Within DFT-HSE06, the hydrogen-gallium pair (H_{i}–Ga_{In}) in cubic In2O3 is found to have a total magnetization for charge state q = +1 of 0 Bohr magnetons.